DFT results

[DFT-r2SCAN] In4GaP5 [No. 5]: heat of formation = -0.4 eV atom⁻¹